Calculated properties

Within r2SCAN, Li₂SnGeSe₃S (space group Cm, monoclinic) (-0.8% (100) biaxial strain) is found to have a lowest q = 0 optical phonon frequency ν_opt (minus sign if imaginary) of 54.56 1/cm, a mean high-frequency relative permittivity of 7.323 and a directionally averaged long-wavelength refractive index of 2.706.
AgAuCuTaTe4 (space group P222) was studied in PBEsol, where its lowest q = 0 optical phonon frequency ν_opt (minus sign if imaginary) equals 39.84 1/cm.
LiSc₂TaO₆ (space group R3, rhombohedral) (+1.5% (0001) biaxial strain) was studied in MACE-MPA-0 (machine-learned potential), where its lowest q = 0 optical phonon frequency ν_opt (minus sign if imaginary) equals 127.4 1/cm.
Within r2SCAN, MgCdSnS₃ (space group P3m1, trigonal) (+1% (112̄0) biaxial strain) is found to have a lowest q = 0 optical phonon frequency ν_opt (minus sign if imaginary) of 48.55 1/cm.
Within r2SCAN, TaCrC (space group P3m1) (+0.75% biaxial strain in the (11-20) plane) is found to have a lowest q = 0 optical phonon frequency ν_opt (minus sign if imaginary) of 184.0 1/cm.
wurtzite MgTe (space group P6₃mc, hexagonal) (at 1 GPa) was studied in r2SCAN, where its lowest q = 0 optical phonon frequency ν_opt (minus sign if imaginary) equals 39.68 1/cm, its average lattice thermal conductivity at 300 K equals 13.12 W m⁻¹ K⁻¹, its phonon thermal conductivity perpendicular to the c-axis at 300 K equals 12.28 W m⁻¹ K⁻¹, its c-axis component of the lattice thermal conductivity tensor at 300 K equals 14.78 W m⁻¹ K⁻¹ and its average κL at 300 K (isotopically pure) equals 13.70 W m⁻¹ K⁻¹.
Within PBEsol, ZnHfN₂ (space group I4̄2d, tetragonal) is found to have a lowest q = 0 optical phonon frequency ν_opt (minus sign if imaginary) of 130.6 1/cm.
Within EAM (force field), ZrNiCuAl (space group P6̄m2, hexagonal) is found to have a lowest q = 0 optical phonon frequency ν_opt (minus sign if imaginary) of 88.94 1/cm.
Within rev-vdW-DF2, TiAg (space group P4/mmm) is found to have a lowest q = 0 optical phonon frequency ν_opt (minus sign if imaginary) of 157.0 1/cm.
ZnAlBiTe (space group R3m, rhombohedral) was studied in PBEsol, where its lowest q = 0 optical phonon frequency ν_opt (minus sign if imaginary) equals 35.43 1/cm, its average lattice thermal conductivity at 300 K equals 12.33 W m⁻¹ K⁻¹, its phonon thermal conductivity perpendicular to the c-axis at 300 K equals 12.13 W m⁻¹ K⁻¹, its c-axis component of the lattice thermal conductivity tensor at 300 K equals 12.74 W m⁻¹ K⁻¹ and its average κL at 300 K (isotopically pure) equals 12.51 W m⁻¹ K⁻¹.
Within r2SCAN, In4Al2As3P3 (space group P3m1) is found to have a lowest q = 0 optical phonon frequency ν_opt (minus sign if imaginary) of 34.42 1/cm, an average lattice thermal conductivity at 300 K of 23.60 W m⁻¹ K⁻¹, a phonon thermal conductivity perpendicular to the c-axis at 300 K of 27.32 W m⁻¹ K⁻¹ and an average κL at 300 K (isotopically pure) of 23.64 W m⁻¹ K⁻¹.
Within SevenNet-l3i5 (machine-learned potential), Au₂Ag₂SnSb (space group I4mm, tetragonal) is found to have a lowest q = 0 optical phonon frequency ν_opt (minus sign if imaginary) of 34.46 1/cm.
Hg₃MgSe₂Te₂ (space group R3m, rhombohedral) was studied in PET-MAD-S 1.6 (machine-learned potential), where its lowest q = 0 optical phonon frequency ν_opt (minus sign if imaginary) equals 17.04 1/cm.
NbCu3 (space group Fm-3m) was studied in PBEsol, where its lowest q = 0 optical phonon frequency ν_opt (minus sign if imaginary) equals 172.3 1/cm, its R at 589 nm equals 54.84 %, its refractive index at 589 nm equals 2.694, its extinction coefficient at 589 nm equals 3.196, its refractive index at 193 nm equals 1.517 and its extinction coefficient at 193 nm equals 2.394.
CdZn3S2Se2 (space group R3m) (on the lattice of MgZn3S2Se2) was studied in r2SCAN, where its lowest q = 0 optical phonon frequency ν_opt (minus sign if imaginary) equals 32.60 1/cm, its mean high-frequency relative permittivity equals 5.966 and its directionally averaged long-wavelength refractive index equals 2.443.
Within r2SCAN, Ba₂Ag₅LaSe₅S (space group Cm, monoclinic) (+1% (010) biaxial strain) is found to have a lowest q = 0 optical phonon frequency ν_opt (minus sign if imaginary) of 32.06 1/cm, a mean high-frequency relative permittivity of 6.909 and a directionally averaged long-wavelength refractive index of 2.629.